First-principles data

Task: estimate the DFT (LDA) result for B7NSb6 in R3.
Answer: volume of the unit cell (hexagonal axes, Z = 3) 642.7 Å³